Calculated properties

r²SCAN run on monoclinic ZnRh2Y2 (C2/c) finished: energy above hull = 31 meV/atom, cohesive energy = 4.90 eV/atom, states at Fermi level = 0.51 per eV per atom, unenhanced Sommerfeld coefficient = 6.05 mJ/(mol K²), density = 7.50 g/cm³
r²SCAN run on hexagonal Ga2CuMg3Y3 (P-62m) finished: energy above hull = 0.0 meV/atom, cohesive energy = 3.49 eV/atom, states at Fermi level = 0.40 per eV per atom, unenhanced Sommerfeld coefficient = 8.46 mJ/(mol K²), density = 4.54 g/cm³
r²SCAN run on tetragonal In4AuPd (P4/mmm) finished: energy above hull = 3 meV/atom, cohesive energy = 3.26 eV/atom, states at Fermi level = 0.30 per eV per atom, unenhanced Sommerfeld coefficient = 4.32 mJ/(mol K²), density = 9.32 g/cm³, formation energy with spin-orbit coupling = -0.411 eV/atom
r²SCAN run on orthorhombic ordered Li2Sr0.5Ca0.5SiO4 (Pbcm) finished: vibrational entropy (50 K) = 4.8 J/(mol K), vibrational entropy (100 K) = 24.0 J/(mol K), vibrational entropy (200 K) = 74.4 J/(mol K), vibrational entropy (298 K) = 122.4 J/(mol K), vibrational entropy (600 K) = 234.4 J/(mol K), vibrational entropy (1000 K) = 328.8 J/(mol K)
r²SCAN run on amorphous W74P18Pt8 (remark: a learned potential made the glass) finished: states at Fermi level = 0.57 per eV per atom, bare Sommerfeld coefficient = 1.6 ×10⁻⁴ k_B/K per atom
PBEsol+DMFT run on tetragonal Ni5MgBaP2 (P4/mmm), ε_[110] = +1%, uniaxial finished: electronic heat capacity coefficient γ = 19.287 mJ/(mol K²)
r²SCAN run on hexagonal GaMoTi6 (P-6m2) finished: energy above hull = 130 meV/atom, cohesive energy = 4.65 eV/atom, states at Fermi level = 0.94 per eV per atom, unenhanced Sommerfeld coefficient = 17.76 mJ/(mol K²), density = 5.68 g/cm³
r²SCAN run on monoclinic Al5Fe2Hf4 (P2/m) finished: energy above hull = 159 meV/atom, cohesive energy = 5.09 eV/atom, states at Fermi level = 0.50 per eV per atom, unenhanced Sommerfeld coefficient = 13.0 mJ/(mol K²), density = 8.27 g/cm³, formation energy with spin-orbit coupling = -0.294 eV/atom
PBEsol+DMFT run on MAX-phase niobium gallium carbide (Nb2GaC) finished: electronic heat capacity coefficient γ = 4.528 mJ/(mol K²)
r²SCAN run on hexagonal V4C2PS (P-6m2) finished: energy above hull = 65 meV/atom, cohesive energy = 5.84 eV/atom, states at Fermi level = 0.53 per eV per atom, unenhanced Sommerfeld coefficient = 10.08 mJ/(mol K²), density = 5.43 g/cm³
r²SCAN run on orthorhombic ordered TiGe0.5Si1.5 (Pmmn) finished: energy above hull = 38 meV/atom, cohesive energy = 5.04 eV/atom, states at Fermi level = 0.22 per eV per atom, unenhanced Sommerfeld coefficient = 1.53 mJ/(mol K²), density = 4.77 g/cm³
PBEsol+DMFT run on D022 niobium trialuminide (NbAl3) finished: electronic heat capacity coefficient γ = 1.552 mJ/(mol K²)